Calculated properties

* MnH2 (I4/mmm): rVV10 (remark: not the ground state) cell volume V 36.82 Å³, number of formula units Z 2, volume per atom 6.136 Å³
* Ge3SiO8 (Pmmm): MACE-MPA-0+D3(BJ) (machine-learned potential) unit cell volume (12 atoms) 109.5 Å³